Compound, Space group, Theory, Mean Bader charge (Pb) [e], Mean Bader charge (Pt) [e], Mean Bader charge (F) [e]
monoclinic F8Pb2Pt, C2/m, r2SCAN meta-GGA, 1.67, 2.04, -0.67